[DFT-r2SCAN] Ga2Ni6Ho3 (space group Im-3m): interband contribution to ε_2 at 0.5 eV = 94, interband contribution to ε_2 at 0.75 eV = 66, interband contribution to ε_2 at 1 eV = 35, interband contribution to ε_2 at 1.25 eV = 26, interband contribution to ε_2 at 1.5 eV = 28, interband contribution to ε_2 at 2 eV = 26
[DFT-r2SCAN] Cu3RhLa2Ge4 (space group P-4m2): C_abs/V of a small sphere in water (400–700 nm) = 19 μm²/μm³, C_abs/V of a small sphere in water (700–1350 nm) = 6.5 μm²/μm³
[DFT-HSE06] C11H11N3O3 (space group P21): calculated E_g^dir = 2.56 eV, calculated fundamental gap including spin–orbit effects = 2.56 eV
[DFT-HSE06] Mn3Fe2SnP6O24 (space group P1): calculated bandgap energy = 1.21 eV
[r2SCAN+U] LaSc0.25Ti0.75O3 (space group Pnma), random substitutional alloy: ΔE_f = -3.66 eV atom⁻¹
[DFT-r2SCAN] UMg2Na2S6 (space group C2/m): mean Bader charge on sodium atoms = 0.87 e, mean Bader charge on magnesium atoms = 1.71 e, mean Bader charge on uranium atoms = 2.22 e, mean Bader charge on sulfur atoms = -1.23 e
[DFT-HSE06] MgCu3O4 (space group Pmm2): calculated E_g^dir = 2.56 eV
[r2SCAN+rVV10] In2Se3 (space group R-3): convex hull distance ΔE_hull = 42 meV atom⁻¹, cohesive energy = 3.31 eV atom⁻¹, volumetric mass density = 5.95 g/cm3; vs experiment: In2Se3 (hexagonal): density 5.8 g/cm³ (298 K); In2Se3 (phase not stated): cohesive energy 3.05 eV per atom (heats of formation)
[PET-MAD-S 1.6 (machine-learned potential)] ZnCd5S4Te2 (space group P1): lowest Γ-point phonon frequency excluding acoustic modes (imaginary reported as negative) = 35.95 1/cm
[DFT-HSE06] Ti2Pr2O5S2 (space group I4/mmm) (remark: 4f levels left out): calculated bandgap energy = 2.05 eV
[r2SCAN+rVV10] AgLaBaSe3 (space group Cmcm): shortest Ag–Se distance = 2.63 Å, shortest La–Se distance = 3.00 Å, shortest Ba–Se distance = 3.24 Å
[r2SCAN+rVV10] HgS (space group I41/acd): ΔE_f = -0.18 eV atom⁻¹; vs experiment: HgS (P3121): formation enthalpy -58.2 kJ/mol, or -0.302 eV/atom (298 K, red form)